Computed values

[DD-r2SCANH] Ag3TeF [R3]: calculated bandgap energy = 1.32 eV
[rVV10] Sr2H4SeS3 [Cm]: calculated bandgap energy = 2.98 eV
[HSE06] Ga2SbAs [Cm]: calculated bandgap energy = 0.66 eV [measured: GaAs0.5Sb0.5 (alloy, F-43m): band gap 0.81 eV]
[PBEsol] RbHgBiBr₃Cl₃ [P1]: calculated bandgap energy = 2.64 eV